Simulation summary

Gd-Pd-Bi compound GdPdBi (space group F-43m, #216) / r2SCANh / unit cell volume (Z = 4) 303.4 Å³ / volume per atom 25.28 Å³
Pb3GeSe4 (space group P4/mmm, #123) / PET-OMAD-S (machine-learned potential) / unit cell volume 215.0 Å³ / number of formula units Z 1 / volume per atom 26.88 Å³
TiTeSe (space group Cm) / rVV10 / unit cell volume 458.3 Å³ / number of formula units Z 6 / volume per atom 25.46 Å³
Mg2Sc4SnSi3 (magnesium scandium tin silicide) (space group Amm2, #38) / PBEsol / unit cell volume 384.8 Å³ / number of formula units Z 2 / volume per atom 19.24 Å³
Pb3O5 (lead oxide) (space group Cmce, #64) / r2SCAN / unit cell volume 1952 Å³ / number of formula units Z 16
Ga4C3 (gallium carbide) (space group R-3m, #166) / PET-OMat-S (machine-learned potential) / unit cell volume (hexagonal axes) 266.7 Å³ / number of atoms in the cell 21
CaRu2Ge2 (space group I4/mmm) / r2SCAN / unit cell volume (10 atoms) 180.5 Å³
ScInS3 (scandium indium sulfide) (space group Cmc21, #36) / rVV10 / unit cell volume (Z = 4) 476.6 Å³ / volume per atom 23.83 Å³
Mo6SbS8 (space group R-3, #148) / CHGNet 0.3.0 (machine-learned potential) / unit cell volume (hexagonal axes) 851.3 Å³ / number of formula units Z 3
Cu2NiSnS4 (copper nickel tin sulfide) (space group C2, #5) / r2SCAN / unit cell volume (16 atoms) 305.4 Å³
ordered SnZnSe0.25S0.25Te1.5 (space group P-1, #2) / PET-MAD-S 1.6 (machine-learned potential) / unit cell volume 429.8 Å³ / number of atoms in the cell 16 / volume per atom 26.86 Å³
wurtzite zinc sulphide (space group P63mc, #186) / r2SCAN / unit cell volume 78.40 Å³ / number of atoms in the cell 4